We ran r2SCAN+rVV10 on a substitutionally disordered alloy of Cr₀.₇₅Bi₁.₂₅S₃ (space group P1) (remark: The cell didn't keep the structure that is given, since its atoms moved up to 1.3 Å from their sites, so its values are those of a distorted form) and found that its mean abs. μ_spin in Cr spheres is 2.78 μ_B.

When a random alloy of Ni0.875Cu0.125O (space group Fm-3m) is calculated with r2SCAN+U, the mean abs. μ_spin in Cu spheres is 0.62 μ_B and the mean abs. μ_spin in Ni spheres is 1.65 μ_B.

When a substitutionally disordered alloy of La₀.₈₇₅Ca₀.₁₂₅VO₃ (space group Pnma) is calculated with r2SCAN+U, the mean abs. μ_spin in V spheres is 1.39 μ_B.

We ran r2SCAN meta-GGA on a substitutionally disordered alloy of Rh₀.₇₅Mn₀.₂₅Sn₂ (space group I4/mcm) and found that its mean abs. μ_spin in Rh spheres is 0.05 μ_B and its mean abs. μ_spin in Mn spheres is 3.58 μ_B.